We ran r2SCAN+U on CrBaF$_4$ in C2/m and found that its conventional cell volume is 211.0 Å³ and its number of formula units Z is 2.
We ran r²SCAN on SnTiSr$_2$O$_6$ in I4/m and found that its cell volume V (Z = 2) is 251.5 Å³.
We ran r²SCAN on SrScZn2Ga2 in P-3m1 and found that its volume of the unit cell is 125.2 Å³, its number of atoms in the cell is 6 and its volume per atom is 20.87 Å³.
When Co$_2$Nb in Fd-3m is calculated with r²SCAN, the unit cell volume (24 atoms) is 297.3 Å³ and the volume per atom is 12.39 Å³.